When AuBe5-type UNi5 is calculated with LDA+SOC, the cell volume V is 288.3 Å³ and the number of atoms in the cell is 24.
We ran DFT-r2SCAN on PtGeIr2S4 in Cc and found that its volume of the conventional unit cell is 530.2 Å³ and its number of formula units Z is 4.
When Au5Cu2Ni2 intermetallic in Imm2 is calculated with EAM (force field), the unit-cell volume (18 atoms) is 263.9 Å³ and the volume per atom is 14.66 Å³.
We ran DFT-r2SCAN on barium yttrium copper sulfide (BaYCuS3) in Cmcm and found that its unit cell volume is 555.8 Å³ and its number of formula units Z is 4.
When In2SeS in P-1 is calculated with PBE+D3(BJ), the unit-cell volume is 394.1 Å³ and the number of atoms in the cell is 16.
When ScP2O6F in I-42d is calculated with DFT-PBEsol, the volume of the conventional unit cell is 542.4 Å³ and the number of formula units Z is 4.
When Ag3Pt4Zn intermetallic in I4/mmm is calculated with HSE12s, the volume of the conventional unit cell (Z = 2) is 251.9 Å³.
We ran DFT-PBEsol on Al4P3As in Pm and found that its cell volume V is 336.7 Å³ and its number of formula units Z is 2.
We ran PBE+U on manganese cobalt zinc oxide (MnCo2Zn7O10) in P3m1 and found that its cell volume V (Z = 1) is 251.4 Å³ and its volume per atom is 12.57 Å³.
We ran DFT-r2SCAN on CsVCl6 in R-3m and found that its unit-cell volume (hexagonal axes, Z = 3) is 726.1 Å³.
When Zn2Al2Se5 in P21 is calculated with DFT-r2SCAN, the volume of the unit cell (Z = 2) is 433.3 Å³.
We ran DFT-PBEsol on Ti3Nb3Ir2 intermetallic in Pmm2 and found that its conventional cell volume (8 atoms) is 127.5 Å³.
We ran DFT-r2SCAN on gallium iridium oxide (Ga2IrO6) in P321 and found that its unit cell volume (Z = 3) is 274.9 Å³ and its volume per atom is 10.18 Å³.
When tin cadmium sulfide (SnCdS2) in P4/mmm is calculated with DFT (LDA), the unit cell volume (Z = 1) is 84.11 Å³.
When bismuth indium chromium oxide (BiIn2CrO6) in R3 is calculated with r2SCAN+U, the cell volume (hexagonal axes) is 385.2 Å³ and the number of formula units Z is 3.
When YPdZn in Pnma is calculated with DFT-r2SCAN, the volume of the unit cell is 232.8 Å³, the number of atoms in the cell is 12 and the volume per atom is 19.40 Å³.
We ran WC on TaRhNiZn intermetallic in I-4m2 and found that its volume of the conventional unit cell is 108.7 Å³, its number of atoms in the cell is 8 and its volume per atom is 13.59 Å³.
When Rb2FeI2Br2 in P2 is calculated with r2SCAN+U, the unit cell volume is 706.6 Å³, the number of atoms in the cell is 14 and the volume per atom is 50.47 Å³.
We ran PET-OMat-S (machine-learned potential) on Au4Ga in I-42m and found that its cell volume (Z = 2) is 192.9 Å³.
When BaV2O5(SeO3) in Pnma is calculated with optB86b-vdW, the unit cell volume is 672.0 Å³ and the number of formula units Z is 4.
When TaW2 intermetallic in Fd-3m is calculated with DFT-PBEsol, the conventional cell volume (Z = 8) is 408.5 Å³.
We ran r2SCAN+rVV10+SOC on beryllium mercury zinc sulfide (BeHgZn2S4) in R3m and found that its unit-cell volume (hexagonal axes, Z = 3) is 464.8 Å³.
We ran DFT-PBE on vanadium manganese boride (V8Mn15B6) in Fm-3m and found that its volume of the conventional unit cell is 1223 Å³, its number of atoms in the cell is 116 and its volume per atom is 10.54 Å³.
When InAl3BN5 in R3m is calculated with PET-OMat-S (machine-learned potential), the cell volume (hexagonal axes, 30 atoms) is 321.9 Å³.
We ran HSE06+D3 on thallium neodymium selenide (TlNdSe2) in R-3m and found that its unit cell volume (hexagonal axes) is 351.2 Å³ and its number of atoms in the cell is 12.
When SiH3Cl in Cmc21 is calculated with r2SCAN+D3(BJ), the unit cell volume is 315.9 Å³, the number of formula units Z is 4 and the volume per atom is 15.79 Å³.
We ran SevenNet-l3i5 (machine-learned potential) on lithium metatantalate (LiTaO3) in P4/mbm and found that its conventional cell volume (10 atoms) is 116.5 Å³.
We ran PET-OMat-S (machine-learned potential) on GeSi11 in C222 and found that its unit cell volume (24 atoms) is 374.9 Å³.
We ran r2SCAN+SOC on Y4AsS3 in I4/mmm and found that its conventional cell volume is 352.5 Å³ and its number of formula units Z is 2.
When calcium manganese gallium oxide (Ca2MnGaO5) in Ima2 is calculated with DFT-r2SCAN, the unit-cell volume (Z = 4) is 439.2 Å³ and the volume per atom is 12.20 Å³.
When potassium gallium copper arsenide (KGaCuAs2) in P-4m2 is calculated with DFT (LDA), the unit cell volume is 119.4 Å³ and the number of formula units Z is 1.
When SrPbSe2 in P4/mmm is calculated with DFT-PBEsol, the volume of the unit cell is 116.1 Å³ and the number of atoms in the cell is 4.